Simulation summary

Compound	Symmetry	Method	Imaginary part of the interband dielectric function at 0.5 eV	Imaginary part of the interband dielectric function at 0.75 eV	Imaginary part of the interband dielectric function at 1 eV	Imaginary part of the interband dielectric function at 1.25 eV	Imaginary part of the interband dielectric function at 1.5 eV	Imaginary part of the interband dielectric function at 2 eV
Sm9Sb5O5	P4/n	DFT (r2SCAN)	7.8	2.4	2.0	1.9	2.7	5.8
Ga<sub>3</sub>Au<sub>4</sub>Ag<sub>2</sub>	No. 64	DFT (r2SCAN)	137	80	49	33	25	16